GaAl$_2$As$_3$ (I-4m2)
functional: DFT (PBE)
cell volume: 284.7 Å³
number of formula units Z: 2

ZrNI (Cc)
functional: r²SCAN+rVV10
conventional cell volume: 587.0 Å³
number of formula units Z: 8